Computed values

Co in Ti at 500 K | r2SCAN | free energy of segregation to grain boundaries -0.708 eV | segregation energy at the deepest site -1.037 eV | volume added per dissolved atom -6.716 Å³
S in the Cu matrix (T = 800 K) | r2SCAN | free energy of segregation to grain boundaries -0.928 eV | segregation energy at the deepest site -1.268 eV | volume added per dissolved atom 3.911 Å³
Sn solute in hcp Co at 700 K | r2SCAN | free energy of segregation to grain boundaries -0.324 eV | segregation energy at the deepest site -0.574 eV | volume added per dissolved atom 9.268 Å³
Hg in the Ta matrix (T = 450 K) | r2SCAN | free energy of segregation to grain boundaries -0.387 eV | segregation energy at the deepest site -0.313 eV | volume added per dissolved atom 1.089 Å³